DFT results

r²SCAN gives Sr2BiCuTi2O9 (space group Cc) a unit cell volume (60 atoms) of 716.4 Å³.
PBE+D3 predicts that 2H-SZn has a conventional cell volume of 79.53 Å³ and a number of atoms in the cell of 4.